{"compound": "Zr₅Mn₄In", "space_group": "#123", "method": "r2SCAN", "Zr 4d orbital occupancy per atom": 3.3, "zirconium 4d band centre (filled states only, Fermi level at zero) [eV]": -1.68, "Mn 3d orbital occupancy per atom": 5.5, "manganese 3d band centre (filled states only, Fermi level at zero) [eV]": -2.79, "In 5s orbital occupancy per atom": 1.1, "indium 5s band centre (filled states only, Fermi level at zero) [eV]": -6.06}
{"compound": "Cd₃SSe₂", "space_group": "#156", "method": "PBEsol", "mh* (harmonic average over directions) [m_e]": 0.183}
{"compound": "Ag2Pu2O7", "space_group": "C2/m", "method": "r2SCAN+U", "E above hull [meV per atom]": 99, "density [g/cm3]": 8.56}
{"compound": "Pnma YScO3(100) on P2/c GdTaO4(001)", "method": "r2SCAN+rVV10", "separation work [J/m2]": 1.72, "shortest film–substrate distance [Å]": 2.17, "interface dipole [eV]": -0.55}
{"compound": "Cs₂Na₂ThO₄", "space_group": "#12", "method": "r2SCAN shifted to the HSE06 gap", "optical absorption edge at 1 μm⁻¹ (direct transitions only) [eV]": 4.06, "calculated offset of the absorption onset above the band gap [eV]": 0.44, "optical absorption edge at 10 μm⁻¹ (direct transitions only) [eV]": 4.84, "α_direct at λ = 589 nm [per μm]": 0.00, "theoretical maximum power conversion efficiency of a 0.5 μm thick solar cell from direct absorption [%]": 0.2}
{"compound": "C₇H₁₆N₂O₄S", "space_group": "#2", "method": "r2SCAN+rVV10", "Vzz(S) [×10²¹ V/m²]": -2.93, "S-site field-gradient asymmetry parameter": 0.38, "magnitude of CQ(S) [MHz]": 4.92, "max. NQR freq. (S) [MHz]": 2.52}
{"compound": "Al₂WO₆", "space_group": "#136", "system": "O(1s) photoemission peak, reference: IrO2, in space group 136", "method": "r2SCAN", "EB referred to the valence-band maximum (VBM) [eV]": 528.90, "core-level ΔEb [eV]": -1.10, "ΔBE (initial-state contribution) [eV]": -2.89, "relaxation contribution to the binding energy shift [eV]": 1.79}
{"compound": "W3Mn", "space_group": "Pm-3n", "method": "r2SCAN", "Vzz(W) [×10²¹ V/m²]": 11.1, "W-site field-gradient asymmetry parameter": 0.01, "Vzz(Mn) [×10²¹ V/m²]": 0.00}